DFT (r2SCAN) gives monoclinic tridymite (SiO2) (Cc) an average QTAIM atomic volume of Si of 2.7 Å³ and an average QTAIM atomic volume of O of 18.9 Å³. the study of a defect (r2SCAN, against HSE06's band edges, with one trapped carrier's self-interaction removed) predicts that Cd on Ga's site in InGa3N4 (Cm) has a defect formation energy for a midgap Fermi level, minimized over the allowed atomic chemical potentials of 1.96 eV. DFT (PBEsol) gives ordered BaAs0.5P3.5 (P1) a lowest optical phonon frequency at Γ (imaginary shown as negative) of 48.97 1/cm. DFT (r2SCAN) predicts that a NbCoSi(100) slab (Pnma) (top layer Nb, then Nb and, on the other side, top layer Co, then Si) has a surface energy averaged over both terminations of 3.15 J m⁻² and a mean tensile surface stress τ (in-plane average) of 2.8 N/m. DFT (r2SCAN) gives La5Al9 (R-3m) a lanthanum 5d density of states at the Fermi energy per eV per lanthanum atom of 1.03, a lanthanum 4f density of states at the Fermi energy per eV per lanthanum atom of 0.098 and an aluminum 3p density of states at the Fermi energy per eV per aluminum atom of 0.32. r2SCAN with HSE06 band edges predicts that a N-on-O substitution in hexagonal BaAl2O4 (P6_3) (6c site (0.18, 0.68, 0.74)) (remark: further charges may be stable) has a (3+/2+) triple donor level above the valence band of 0.01 eV, a (3+/2+) triple donor level below the conduction band of 5.80 eV, a (2+/0) transition level above the valence band of 1.07 eV, a (2+/0) transition level below the conduction band of 4.73 eV, a (0/1−) acceptor level above the valence band of 2.92 eV and a (0/1−) acceptor level below the conduction band of 2.89 eV. DFT (r2SCAN) gives BaCaTaN3 (Cmcm) a calculated band gap of 2.36 eV. DFT (r2SCAN) predicts that CaHf2N3 (Pnma) has a formation energy from the elements of -1.78 eV per atom. r2SCAN+rVV10 predicts that KDyS2 (R-3m) (temp. 300 K) has a median group speed of heat-carrying modes in the direction of best heat conduction of 1.7 km/s and a median lifetime of heat-carrying phonons along the direction of highest thermal conductivity of 11 ps. r2SCAN shifted to the HSE06 gap predicts that Nd4MnOSe6 (P6_3mc) has a long-wavelength refractive index of 2.71, a high-frequency relative permittivity of 7.36, a n(589 nm) of 2.93, an optical anisotropy Δn in the long-wavelength limit of 0.058, a birefringence Δn at 589 nm of 0.082 and an Abbe number (νd) of 9.0. r2SCAN+rVV10 predicts that Cu2RuCl6 (R-3) has an electronic DOS at the Fermi energy of 0.52 per eV per atom. r2SCAN+SOC predicts that p-type carriers in AgZnAlF6 (P-31c) (remark: The holes are so heavy that they may hop rather than move in bands, which the calculation assumes) has a thermoelectric power (TEP) at 300 K with doping of 1e+18 per cubic centimetre of 812 uV/K, a thermoelectric power (TEP) at 300 K with doping of 1e+19 per cubic centimetre of 614 uV/K, a thermoelectric power (TEP) at 300 K with doping of 1e+20 per cubic centimetre of 415 uV/K and a thermoelectric power (TEP) at 300 K with doping of 1e+21 per cubic centimetre of 215 uV/K. DFT (PBEsol) predicts that RhCoHgAl (F-43m) has a second-order elastic constant C12 of 164.1 GPa, a second-order elastic constant C44 of 53.89 GPa, a Poisson's ratio from the Hill-averaged bulk and shear moduli of 0.394, a vL (polycrystal) of 4.579 km/s, a transverse elastic wave velocity in the polycrystal of 1.914 km/s and a θD from elastic constants of 266.1 K. DFT (r2SCAN) predicts that the (111) surface of K3AsSe3 (P213) has a surface formation energy of 0.27 J m⁻². hybrid DFT (HSE06) gives BaIrNiAg (R3m) an average volume per atom of 22.5 Å³ per atom. diffusion Monte Carlo on cohesion (with LDA's fixed nodes, against r2SCAN+rVV10) predicts that NaBaI3 (P2_1/c) has a diffusion Monte Carlo correction to the cohesive energy of -0.11 eV per atom. r2SCAN+SOC gives Mn2Co2RhIrAl2 (P-4m2) a local orbital moment on Rh for spin quantisation along the c axis of -0.027 μ_B, a local orbital moment on Al for spin quantisation along the c axis of 0.004 μ_B and a μ_orb of Rh (spins ∥ [110]) of -0.012 μ_B. r2SCAN+rVV10 and r2SCAN predicts that Zr(H2PO4)(PO4)·2H2O (P21) has a Raman shift of the strongest line of 3384 1/cm, a percentage contribution of the strongest mode to the total integrated Raman intensity of 10, a Raman efficiency (strongest line) of 32 ×10⁻⁹ per cm per sr, a Raman efficiency summed over all modes of 330 ×10⁻⁹ per cm per sr and a directionally averaged high-frequency permittivity of 2.50. DFT (r2SCAN) gives Co3NiSi8 (Pm-3m) an average QTAIM atomic volume of Co of 13.3 Å³, an average QTAIM atomic volume of Ni of 13.6 Å³ and an average QTAIM atomic volume of Si of 12.2 Å³. DFT (r2SCAN) gives DySe2 (P4/nmm) a formation energy from the elements of -1.80 eV per atom. DFT (r2SCAN) gives KRa2IO6 (Fm-3m) a formation energy from the elements of -1.89 eV per atom. DFT (PBEsol) predicts that CuBSSe (Cc) has an a-axis lattice constant of 7.216 Å, a lattice constant b of 7.214 Å, a unit cell dimension c of 5.817 Å, a ρ_calc of 5.089 g/cc, a ⟨dNN⟩ of 2.047 Å and a β (conventional cell) of 127.0 °. r2SCAN+rVV10 gives an InGaN2(100) (Pmc2_1) [wurtzite (11-20)]/Ca3WO6(001) (P2_1/c) stack a work of separation of 2.35 J m⁻², a minimum atom–atom distance between film and substrate of 2.12 Å and an interface dipole Δ of 1.96 eV. hybrid DFT (HSE06) predicts that Ca2AuZn2As3 (P6_3/mmc) has a calculated band gap with SOC of 0.00 eV. hybrid DFT (HSE06) gives 2H delafossite CuAlO2 (ε_biax = +1.5% in the (10-10) plane, all other strains zero) a calculated smallest valence-to-conduction band gap at the same k-point of 3.999 eV, an elastic strain energy of 6.790 meV atom⁻¹ and an average of the two in-plane principal stresses (tension taken as positive) of 7.401 GPa. r2SCAN+U gives NiGeO3 (R-3) (temp. 300 K) a median phonon mean free path for heat conduction of 77 nm, a median group speed of heat-conducting phonon modes of 4.0 km/s and a median phonon lifetime (heat-carrying modes) of 15 ps. DFT (r2SCAN) predicts that Li7CoN4 (P4_2/nmc) has a me* of 1.80 m_e. DFT (PBEsol) gives rhombohedral SmOF an average DOS within approximately ±0.2 eV of the Fermi level of 2.122 states/eV per atom, a spin polarisation in the vicinity of the Fermi level of 100 % and a maximum local spin moment of 4.996 μ_B. hybrid DFT (HSE06) gives AgCuPd2F8 (P-1) a calculated band gap in one spin channel of 2.04 eV. hybrid DFT (HSE06) predicts that the N self-interstitial in amorphous O45.45Hf18.18Si18.18N18.18 (avg. over sites) (remark: this method failed its lab check in oxides; a learned potential made the glass; often metastable) has a (1−/2−) double acceptor level above the valence band of 2.77 eV and a (1−/2−) double acceptor level below the conduction band of 1.61 eV. PET-OMat-S (machine-learned potential) predicts that Ni5GaAs (P4/mmm) has a bulk modulus K of 170 GPa. DFT (r2SCAN) gives Cr2MnC (Cmcm) a (ρλ)_max (worst transport axis) of 41.3 ×10⁻¹⁶ Ω m².